Simulation summary

Within r2SCAN meta-GGA, hexagonal praseodymium platinum boride (PrPt4B) [P6/mmm] is found to have a volume of the unit cell (Z = 2) of 199.0 Å³. monoclinic Nb-Ru compound Nb4Ru [C2/m] was studied in DFT (PBEsol), where its volume of the unit cell (Z = 2) equals 165.9 Å³ and its volume per atom equals 16.59 Å³. Within r2SCAN meta-GGA, YCu3O3 [P2/c] is found to have a volume of the unit cell (14 atoms) of 189.1 Å³. Within r2SCAN+rVV10, tetragonal potassium gold iodide (K5AuI4) [I4/mmm] is found to have a volume of the unit cell (Z = 2) of 833.8 Å³. Within optB88-vdW, rhombohedral NaScSSe [R3m] is found to have a volume of the unit cell (hexagonal axes) of 259.8 Å³ and a number of atoms in the cell of 12. tetragonal titanium tin sulfide (TiSnS4) [I-4] was studied in PET-OMAD-S (machine-learned potential), where its volume of the unit cell (12 atoms) equals 308.2 Å³. Within LAK, scheelite-type PbWO4 [I41/a] is found to have a volume of the unit cell of 368.9 Å³ and a number of formula units Z of 4. Within MACE-MPA-0 (machine-learned potential), anti-ThCr2Si2-type Er2BiO2 [I4/mmm] is found to have a volume of the unit cell of 204.5 Å³ and a number of atoms in the cell of 10.